First-principles data

With r2SCAN with HSE06 band edges, we obtain for substitutional F on the O site in Ag2CdO4 (No. 88) (in equilibrium with the phases into which the crystal would decompose) (remark: further charges may be stable) a formation energy with the Fermi level at midgap of 0.45 eV. With r2SCAN with HSE06 band edges, we obtain for a vacancy on the O sublattice in Ca3Al2O6 (No. 139) (site 8g at 0 0.5 0.08, in the growth that favours it most) a formation energy with the Fermi level at midgap of -0.69 eV.